Computed values

Li6UHf2N6 (P-31m), (0001) surface by r2SCAN → surface energy γ 0.38 J/m²
Au3 Ga1 In1 Sb1 (P2$_{1}$/m), (001) slab, 8.1 Å slab by rev-vdW-DF2 (remark: doubtful: it includes the strain energy of another functional's geometry) → surface energy γ 0.73 J/m²
Al3 Ca2 Cu2 (C2/m), (20$\bar{1}$) slab, a half layer of Ca termination above Al by r2SCAN → surface energy γ 0.97 J/m²
Hf1 P1 S1 (Immm), (010) slab by r2SCAN → surface energy γ 0.99 J/m²
Au1 Cu1 S1 (Cmme), (001) slab by r2SCAN → surface energy γ 0.35 J/m²
Al3 Pd2 Pt1 Zr3 (P$\bar{6}$2m), (10$\bar{1}$0) slab, 17.9 Å slab by HISS (remark: doubtful: it includes the strain energy of another functional's geometry) → surface energy γ 2.05 J/m²
Fe2 H6 La1 (P6/mmm), (10$\bar{1}$1) slab by r2SCAN → surface energy γ 0.86 J/m²
B1 K1 Li2 O3 (Pnma), (100) slab, K termination above O by r2SCAN → surface energy γ 0.63 J/m²
Co3 Mn1 Ta2 (R$\bar{3}$m), (0001) slab by r2SCAN → surface energy γ 2.64 J/m²
Mg5HfAg4 (P4/mmm), (110) surface, 6.7 Å film by HSE06 (remark: doubtful: it includes the strain energy of another functional's geometry) → surface energy γ 0.99 J/m²
Ba2B2O5 (P21/c), (100) surface, ending in O over Ba and O by r2SCAN → surface energy γ 0.50 J/m²
IrSb2 (P21/c), (100) surface, ending in Sb over Ir by r2SCAN → surface energy γ 1.19 J/m²
Co1 Ir1 V6 (Pm$\bar{3}$), (321) slab by r2SCAN → surface energy γ 3.14 J/m²
In7GaSb8 (F-43m), (110) surface by r2SCAN+rVV10 → surface energy γ 0.56 J/m²
Pd2 Sc1 Y1 (P4/mmm), (110) slab, 4.7 Å slab by PBEsol → surface energy γ 1.14 J/m²
Au1 F5 Pb1 (C2/c), (11$\bar{1}$) slab by r2SCAN+rVV10 → surface energy γ 0.37 J/m²